Computed values

Crystal, Space group, Theory, Result
C32H36N8O2Tl2, "P-1, no. 2", r2SCAN+rVV10, mh* at 12° from [1−11] 11 m_e; mh* at 8° from [1−1−1] 42 m_e
K2Co2PtO6, C2/m, r2SCAN+U, hole eff. mass (b direction) 2.8 m_e; valence-band hole effective mass at an angle of 3° to a 3.4 m_e; m* of holes at 3° from the normal to (001) 6.2 m_e
C7H15ClN2O, "P2_1, no. 4", r2SCAN+rVV10, hole eff. mass (b direction) 3.9 m_e; effective mass of holes in the [101] direction 5.5 m_e; mh* at 5° from [10−1] 30 m_e
TiPaFe2O6, "P1, no. 1", r2SCAN+U, mh* at 13° from [01−1] 5.3 m_e; mh* at 15° from [1−10] 13 m_e
AgZn2AlSe4, I-42m, DFT-r2SCAN, hole eff. mass (ab plane) 1.0 m_e; mh* along c 0.78 m_e
Sr3SnSe4, Pmm2, r2SCAN+rVV10, mh* along c 0.17 m_e; hole mass along the a-axis 0.26 m_e; hole eff. mass (b direction) 22 m_e
MgCoF5, Immm, r2SCAN+U, hole mass along the a-axis 3.9 m_e; hole eff. mass (b direction) 7.4 m_e
PaAgFrS3, "Cmcm, no. 63", r2SCAN+rVV10, hole mass along the a-axis 40 m_e
Ag2MgSiSe4, I-42m, r2SCAN+rVV10, hole eff. mass (ab plane) 0.77 m_e; mh* along c 5.2 m_e
CdTlRbBr4, "P2_1/m, no. 11", r2SCAN+rVV10, m* of holes at 19° from the normal to (001) 1.7 m_e; hole eff. mass (b direction) 2.5 m_e; valence-band hole effective mass at an angle of 19° to a 3.8 m_e
AuLaSrTe3, "Pnma, no. 62", r2SCAN+rVV10, hole eff. mass (b direction) 0.26 m_e; hole mass along the a-axis 1.1 m_e; mh* along c 1.7 m_e
Tl2WCl2F4, C2/m, r2SCAN+U, hole eff. mass (b direction) 1.7 m_e; mh* along c 18 m_e